According to r²SCAN, SnTa₄C₂P (P-6m2) has an incompressibility of 212 GPa.
At the r²SCAN level, AuCa₈P₅ (I-4) shows an incompressibility of 49 GPa.
According to r²SCAN, ordered Hf₀.₅Ti₀.₅C (R-3m) has an incompressibility of 250 GPa.
According to PET-MAD-S 1.6 (machine-learned potential), MgSr₅O₆ (C2/m) has an incompressibility of 96 GPa.
According to r²SCAN, Zr₇Mg₂N₉ (P-3m1) has an incompressibility of 225 GPa.
At the r²SCAN level, Ni₃YLa₆Ca₂N₉ (C2/m) shows an incompressibility of 118 GPa.
According to r2SCAN+rVV10, SeF (P1) has an incompressibility of 13 GPa.
According to r²SCAN, Bi₂PdNi (P-3m1) has an incompressibility of 100 GPa.
According to GGA-PBEsol, Ba3Mg3Pd3ZnCd2 (Cm) has an incompressibility of 38 GPa.
According to r²SCAN, AlY₂CaN (P4/mmm) has an incompressibility of 81 GPa.
At the r²SCAN level, BaRhB₂O₆ (R-3) shows an incompressibility of 113 GPa.
At the r2SCAN+rVV10 level, In₃AgAs₂Te₂ (P-4m2) shows an incompressibility of 51 GPa.